formula & symmetry & method & remark & total magnetic moment [μB per formula unit] \\
\hline
LuRhGe & P-62m & r²SCAN & - & 0.00 \\
AgPN2 & I-42d & r²SCAN & - & 0.00 \\
TlGe₃SbTe₅ & R3m, rhombohedral & r²SCAN+rVV10 & - & 0.00 \\
Sc₂GaAl & Fm3̄m, cubic & r²SCAN & - & 0.00 \\
KCuF4 & C2/m & r²SCAN & - & 2.00 \\
hexagonal perovskite RbNiCl₃ & - & rSCAN & other calculations of this phase find no net moment & 2.0 \\
Mg₂Al₄Se₇S & R3m, rhombohedral & r²SCAN & - & 0.00 \\
CrCl₃ & C2/m, monoclinic & HSE06+D3 & D3 may have made this false & 3.0 \\
CoPtAsI & P3m1, trigonal & GGA-PBE & - & 0.33 \\
Cu₁₆Zn₈Sn₇WS₃₂ & Cm, monoclinic & r²SCANh & the magnetic order is undecided & 2.00 \\
Mn2NiMoO6 & R3 & EV93 & doubtful & 7.41 \\
MgVO₃ & Cmcm, orthorhombic & HSE & other calculations of this phase find no net moment & 1.0 \\
Mn₁₅GeO₄F₂₄ & Cm, monoclinic & r²SCAN+U & - & 0.00 \\
Zr₂O & P3̄m1, trigonal & r²SCAN & - & 0.00 \\
Cs₂Cu₂SnTe₄ & Ibam, orthorhombic & r²SCAN+rVV10 & - & 0.00 \\
Fe₂Co₆Al₁₇Ge₃ & Amm2, orthorhombic & r²SCAN & - & 0.00 \\
RhBO₃ & R3̄c, rhombohedral & r²SCAN+rVV10 & - & 0.00 \\
Pd₃S₈ & R3̄, rhombohedral & r²SCAN & - & 0.00 \\
1T-TaTe₂ & P3̄m1, trigonal & r²SCAN+rVV10 & - & 0.00 \\
Cu₃Fe₃MoO₈ & R3̄m, rhombohedral & PBE+U & another spin order may be lower & 12.97 \\
InV₂O₆ & P2₁/m, monoclinic & r²SCAN & - & 1.00 \\
MnTaO4 & P2/c & vdW-DF-cx & other calculations of this phase find no net moment & 4.00 \\
TiNi5Pt5ZnAl8 & I-4 & r²SCAN & - & 0.00 \\
KAuSe & Pmma, orthorhombic & r²SCAN & - & 0.00 \\
HfTiTaFe & Fmmm & GGA-PBEsol & doubtful: it relaxed to a cell whose proportions differ from the given one's by over 8% & 0.42 \\
Co(CO₃)F & C2/c, monoclinic & r²SCAN+U+rVV10 & - & 0.00 \\
NaAsTe2 & C2/c & r²SCAN & - & 0.00 \\
W2CoAg & Pmmm & GGA-PBE & doubtful; another spin order may be lower & 0.70 \\
BaUO3 & Pnma & GGA-PBE & - & 2.0 \\
MnFeCoPd & P4mm, tetragonal & r²SCAN & another spin order may be lower & 8.42 \\
Mn3FeBi4 & P-3m1 & r²SCAN & - & 14.92 \\
ZrTiMoO₆ & Cm, monoclinic & GGA-PBEsol & another spin order may be lower & 1.93 \\